First-principles data

| Crystal | Symmetry | Method | r2SCAN band gap before spin-orbit correction [eV] |
|---|---|---|---|
| Np1 O8 Sc2 Y1 | Cmmm, No. 65 | DFT (r2SCAN) | 1.06 |
| SnC$_5$ONH$_4$SCl | P$\bar{1}$, No. 2 | DFT (r2SCAN) | 2.70 |
| Ag1 Br6 Cd1 Sc1 | P$\bar{3}$1c, No. 163 | DFT (r2SCAN) | 2.75 |
| C$_{13}$H$_8$ClF$_2$NO | P$\bar{1}$, No. 2 | DFT (r2SCAN) | 3.04 |
| ordered In$_{0.25}$Al$_{0.75}$N | Cm, No. 8 | DFT (r2SCAN) | 2.75 |
| Br5 Cl2 Cs3 Hg2 | I4/mmm, No. 139 | DFT (r2SCAN) | 0.23 |
| NaTa3O8 | Ibam | DFT (r2SCAN) | 3.22 |
| Ba2CaMg3F12 | R-3m | DFT (r2SCAN) | 7.60 |
| Ba1 F22 Sb2 Xe5 | Fmmm, No. 69 | DFT (r2SCAN) | 3.42 |
| Ag2 Ba1 Se3 Si1 Te1 | Cm, No. 8 | DFT (r2SCAN) | 0.72 |
| Cs2Tl3Br5 | C2/m | DFT (r2SCAN) | 3.05 |
| O24 P6 Sb2 Ti3 | R3, No. 146 | DFT (r2SCAN) | 2.77 |